DFT results

formula  symmetry  method  result  measured
Ba2Mn2Bi2O  P6_3/mmc, no. 194  r²SCAN+rVV10  vibrational entropy S_vib at T = 50 K 49.7 J/(mol K); vibrational entropy S_vib at T = 100 K 121.8 J/(mol K); vibrational entropy S_vib at T = 200 K 221.2 J/(mol K); vibrational entropy S_vib at T = 298 K 285.6 J/(mol K); vibrational entropy S_vib at T = 600 K 403.9 J/(mol K); vibrational entropy S_vib at T = 1000 K 492.1 J/(mol K)  -
Zr6AlS2  Pnnm, no. 58  r2SCAN meta-GGA  hull distance 0.0 meV per atom; cohesive energy 5.83 eV atom⁻¹; density of states at the Fermi level 0.55 per eV per atom; band-structure Sommerfeld coefficient γ_band 11.61 mJ/(mol K²); D_calc 5.98 g/cc  -
ZrMo2Fe9  R-3m, no. 166  r2SCAN meta-GGA  hull distance 127 meV per atom; cohesive energy 4.84 eV atom⁻¹; density of states at the Fermi level 0.55 per eV per atom; band-structure Sommerfeld coefficient γ_band 15.4 mJ/(mol K²); D_calc 8.18 g/cc  -
Ba2AgAs  Fm-3m, no. 225  r²SCAN+rVV10  heat capacity at 50 K and constant volume 66.8 J/(mol K); heat capacity at 100 K and constant volume 89.2 J/(mol K); heat capacity at 200 K and constant volume 96.8 J/(mol K); heat capacity at 298 K and constant volume 98.4 J/(mol K); heat capacity at 600 K and constant volume 99.6 J/(mol K); heat capacity at 1000 K and constant volume 99.6 J/(mol K)  -
Ag3SiO4  R3c, no. 161  r²SCAN, harmonic  first phonon band gap edge ratio from r2SCAN (upper/lower, 1 when there is no gap) 1.15; zero-point energy (r2SCAN) 58.2 meV per atom; lattice vibrational entropy (r2SCAN, T = 298 K) 223.2 J/(mol K)  -
TiVN  P4/mmm  PBEsol+DMFT  electronic specific-heat coefficient γ 7.710 mJ/(mol K²)  -
BiTeS  C2/m  r²SCAN+rVV10  hull distance 53 meV per atom; cohesive energy 2.99 eV atom⁻¹; density of states at the Fermi level 0.05 per eV per atom; band-structure Sommerfeld coefficient γ_band 0.33 mJ/(mol K²); D_calc 6.71 g/cc; formation enthalpy with spin-orbit coupling -0.187 eV atom⁻¹  -
Hg2ReF6  P-31m  r²SCAN+rVV10  hull distance 20 meV per atom; cohesive energy 3.54 eV atom⁻¹; density of states at the Fermi level 0.37 per eV per atom; band-structure Sommerfeld coefficient γ_band 7.92 mJ/(mol K²); D_calc 7.92 g/cc; formation enthalpy with spin-orbit coupling -1.880 eV atom⁻¹  -
Ni6ZnIn  P4/mmm  r2SCAN meta-GGA  hull distance 59 meV per atom; cohesive energy 4.03 eV atom⁻¹; density of states at the Fermi level 0.63 per eV per atom; band-structure Sommerfeld coefficient γ_band 11.92 mJ/(mol K²); D_calc 9.32 g/cc  -
La6Ni6P17  I-43m, no. 217  r2SCAN meta-GGA  heat capacity at 50 K and constant volume 139 J/(mol K); heat capacity at 100 K and constant volume 339 J/(mol K); heat capacity at 200 K and constant volume 554 J/(mol K); heat capacity at 298 K and constant volume 635 J/(mol K); heat capacity at 600 K and constant volume 699 J/(mol K); heat capacity at 1000 K and constant volume 713 J/(mol K)  -
Rh5Ga2Sb  Pbam, no. 55  r2SCAN meta-GGA  hull distance 21 meV per atom; cohesive energy 4.91 eV atom⁻¹; density of states at the Fermi level 0.70 per eV per atom; band-structure Sommerfeld coefficient γ_band 13.28 mJ/(mol K²); D_calc 10.94 g/cc; formation enthalpy with spin-orbit coupling -0.479 eV atom⁻¹  -
double perovskite Sr2FeIrO6  C2/m  r²SCAN+U  hull distance 0.0 meV per atom; density of states at the Fermi level 0.23 per eV per atom; band-structure Sommerfeld coefficient γ_band 5.4 mJ/(mol K²); D_calc 7.08 g/cc; formation enthalpy with spin-orbit coupling -2.170 eV atom⁻¹  -
ZnIn4Ga3  C2/m, no. 12  r2SCAN meta-GGA  hull distance 68 meV per atom; cohesive energy 2.38 eV atom⁻¹; density of states at the Fermi level 0.38 per eV per atom; band-structure Sommerfeld coefficient γ_band 7.28 mJ/(mol K²); D_calc 6.90 g/cc  -
Hf5Ge4  Pnma, no. 62  r2SCAN meta-GGA  vibrational entropy S_vib at T = 50 K 33.3 J/(mol K); vibrational entropy S_vib at T = 100 K 111.6 J/(mol K); vibrational entropy S_vib at T = 200 K 236.7 J/(mol K); vibrational entropy S_vib at T = 298 K 319.5 J/(mol K); vibrational entropy S_vib at T = 600 K 471.6 J/(mol K); vibrational entropy S_vib at T = 1000 K 585.9 J/(mol K)  -
MgCu5Au7  Imm2, no. 44  r2SCAN meta-GGA  hull distance 54 meV per atom; cohesive energy 3.58 eV atom⁻¹; density of states at the Fermi level 0.28 per eV per atom; band-structure Sommerfeld coefficient γ_band 8.7 mJ/(mol K²); D_calc 13.94 g/cc; formation enthalpy with spin-orbit coupling -0.112 eV atom⁻¹  -
niobium dioxide (NbO2)  P-1, no. 2  r2SCAN meta-GGA  hull distance 89 meV per atom; cohesive energy 6.74 eV atom⁻¹; density of states at the Fermi level 0.23 per eV per atom; band-structure Sommerfeld coefficient γ_band 1.65 mJ/(mol K²); D_calc 5.42 g/cc  NbO2 (tetragonal, I41/a): cohesive energy = 6.9272 eV per atom (0 K), density = 5.9 g/cm³ (theoretical density)
Ti3CoTe  P2_1/m, no. 11  r2SCAN meta-GGA  hull distance 125 meV per atom; cohesive energy 4.60 eV atom⁻¹; density of states at the Fermi level 0.61 per eV per atom; band-structure Sommerfeld coefficient γ_band 7.25 mJ/(mol K²); D_calc 6.40 g/cc; formation enthalpy with spin-orbit coupling -0.389 eV atom⁻¹  -
corundum-type Mg4Nb2O9  -  a learned potential, quasi-harmonic to first order, at constant pressure, without any electrons' part, on a structure that the potential relaxed and DFT didn't  C_p at 300 K (MLIP) 279 J/(mol K)  -
AgSb6Te10  R-3m, no. 166  r²SCAN+rVV10  hull distance 0.0 meV per atom; cohesive energy 2.77 eV atom⁻¹; density of states at the Fermi level 0.27 per eV per atom; band-structure Sommerfeld coefficient γ_band 11.1 mJ/(mol K²); D_calc 6.53 g/cc; formation enthalpy with spin-orbit coupling -0.116 eV atom⁻¹  -
beta-selenium dioxide (SeO2)  -  r²SCAN+rVV10  heat capacity at 50 K and constant volume 13.2 J/(mol K); heat capacity at 100 K and constant volume 28.2 J/(mol K); heat capacity at 200 K and constant volume 46.5 J/(mol K); heat capacity at 298 K and constant volume 56.4 J/(mol K); heat capacity at 600 K and constant volume 68.4 J/(mol K); heat capacity at 1000 K and constant volume 72.3 J/(mol K)  SeO2 (P42/mbc): heat capacity = 58.23 J/(mol K) (298.15 K, low-temperature calorimetry)
K6CdF8  Fm-3m, no. 225  r2SCAN meta-GGA  heat capacity at 50 K and constant volume 96 J/(mol K); heat capacity at 100 K and constant volume 225 J/(mol K); heat capacity at 200 K and constant volume 322 J/(mol K); heat capacity at 298 K and constant volume 350 J/(mol K); heat capacity at 600 K and constant volume 368 J/(mol K); heat capacity at 1000 K and constant volume 372 J/(mol K)  -
BaPtBiSb  Cmcm  r²SCAN+rVV10  hull distance 35 meV per atom; cohesive energy 4.26 eV atom⁻¹; density of states at the Fermi level 0.30 per eV per atom; band-structure Sommerfeld coefficient γ_band 2.80 mJ/(mol K²); D_calc 9.45 g/cc; formation enthalpy with spin-orbit coupling -0.792 eV atom⁻¹  -
Nd2Zr3O9  P-1, no. 2  r²SCAN, harmonic, at constant volume  r²SCAN-calculated harmonic lattice heat capacity C_v at 298 K 276 J/(mol K)  -
CoInTeO6  P312, no. 149  r²SCAN+U  vibrational entropy S_vib at T = 50 K 6.3 J/(mol K); vibrational entropy S_vib at T = 100 K 28.8 J/(mol K); vibrational entropy S_vib at T = 200 K 86.4 J/(mol K); vibrational entropy S_vib at T = 298 K 141.3 J/(mol K); vibrational entropy S_vib at T = 600 K 269.1 J/(mol K); vibrational entropy S_vib at T = 1000 K 377.1 J/(mol K)  -